Calculated properties

- L12 Mn3Ir (space group Pm-3m): rVV10 unit-cell volume (Z = 1) 50.60 Å³, volume per atom 12.65 Å³
- KLiB2Br8 (space group R-3): r²SCAN+rVV10 unit cell volume (hexagonal axes) 934.2 Å³, number of formula units Z 3